DFT results

monoclinic LuO2H2Cl (P21/m) by rev-vdW-DF2 → magnetic moment per formula unit 0.00 μB
monoclinic PuLiCsCl5 (C2/c) by r2SCAN+U → magnetic moment per formula unit 5.00 μB
tetragonal ZnPt5Se (P4/mmm) by DFT (r2SCAN) → magnetic moment per formula unit 0.00 μB
tetragonal Ni3PdIr3Fe7 (P4mm) by HISS (remark: doubtful: the run may have ended in a false, metastable or unconverged electronic or spin state; another spin order may be lower) → magnetic moment per formula unit 27.70 μB
orthorhombic VNb2S4 (Pnnm) by DFT (r2SCAN) → magnetic moment per formula unit 0.00 μB
orthorhombic MnNb (Cmmm) by DFT (LDA) → magnetic moment per formula unit 0.38 μB
CeCo12B6 (R-3m) by DFT (r2SCAN) → magnetic moment per formula unit 8.84 μB
rhombohedral MgGeB2O6 (R-3) by DFT (r2SCAN) → magnetic moment per formula unit 0.00 μB
Rb2SeO4 (Pnma) by DFT (r2SCAN) → magnetic moment per formula unit 0.00 μB
KNbO2F2 (Cmc21) by r2SCAN+rVV10 → magnetic moment per formula unit 0.00 μB
Ni3Pd12Zn (P4/mmm) by DFT (r2SCAN) → magnetic moment per formula unit 6.20 μB
triclinic BiLi2Te3 (P-1) by DFT (r2SCAN) → magnetic moment per formula unit 0.00 μB